At the DFT (r2SCAN) level, rhombohedral HfAg2Zn9 (R-3m, #166) shows an intraband plasma frequency of 3.61 eV, a √⟨v_F²⟩ of 5.08 ×10⁵ m/s, a product of resistivity and mean free path of 21.6 ×10⁻¹⁶ Ω m², a minimum unscreened plasma frequency of 3.36 eV, a ħω_p (max) of 3.73 eV and an electrical resistivity times electron mean free path (ρ·λ) for transport along the best axis of 19.9 ×10⁻¹⁶ Ω m².
According to DFT (r2SCAN), Ag2Zn3Al3 (C2/m) has a L* of 89, a colour parameter a* of 1, a CIELAB yellow-blue coordinate b* of -3 and a C* (CIELAB color) of 3.